DFT results

A phosphorus interstitial (P_i) in cadmium germanium phosphide chalcopyrite (growth conditions giving the lowest defect formation energy) was studied in r²SCAN with HSE06 band edges, where its energy of defect formation with the Fermi level at the gap centre equals 2.70 eV.
Within r²SCAN+rVV10 shifted to the HSE06 gap, PuIClF in #160 is found to have an index of refraction at 589 nm for light polarized perpendicular to the c-axis of 2.02 and an index of refraction for c-polarized light (589 nm) of 2.01.
Ruddlesden-Popper Ba2SnO4 in I4/mmm was studied in the study of doping limits (r²SCAN, against HSE06's band edges), where its n-type Fermi-level limit below EC equals 0.04 eV, its p-type pinning level E_pin − E_VBM equals 0.82 eV and its minimum of the electron and hole doping limits equals 0.04 eV.
Within r²SCAN, Al4ZnAu in #123 is found to have a bulk modulus K of 99 GPa.
Sn3S3Se2Te in R3 was studied in DFT-LDA (remark: doubtful: the gap is so narrow that the bands may be inverted), where its directional harmonic mean hole mass ⟨1/mh*⟩⁻¹ equals 0.546 m_0.
In experiments on Si (Fd-3m), the bulk modulus is 98 GPa (cubic diamond, 298 K). Within revPBE+D3, c-silicon (remark: D3 may have made this false) is found to have a bulk modulus K of 94 GPa.
Within r²SCAN, Pd2MgBa in #59 is found to have a worst-axis resistivity scaling figure of merit ρ0 × λ of 58.9 ×10⁻¹⁶ Ω m².
defect chalcopyrite cadmium indium selenide in #82 was studied in r²SCAN+rVV10 and r²SCAN, where its Fröhlich polaron constant α of conduction electrons equals 0.457, its electron polaron binding energy equals 11 meV, its polaron effective mass m*p (electron) equals 0.15 m_0, its valence-band Fröhlich constant equals 0.945, its polaron binding energy Ep (holes) equals 23 meV and its hole polaron effective mass equals 0.71 m_0.
Interstitial H in Sc2Se3 in Fddd (in the growth that favours it most) was studied in r²SCAN with HSE06 band edges, where its energy of formation for net charge +1 with the electron chemical potential at the VBM equals 0.69 eV and its energy of formation for net charge -1 with the electron chemical potential at the VBM equals 3.07 eV.
Cu2Ti in #63 was studied in r²SCAN, where its net magnetization equals 0.0 μB per atom.
Within EAM (force field), Pt3Cu5 in #123 is found to have a VRH shear modulus G of 45.35 GPa, an isotropic Young's modulus in the Voigt–Reuss–Hill (VRH) scheme of 124.9 GPa, a single-crystal elastic constant C11 of 250.9 GPa, a single-crystal elastic constant C12 of 106.0 GPa, a single-crystal elastic constant C13 of 154.8 GPa and a single-crystal elastic constant C33 of 195.0 GPa.
Within LAK, Al2ScSi2 in #164 is found to have a density of electronic states g(E) within roughly 0.2 eV on either side of the Fermi level of 0.340 states/eV per atom.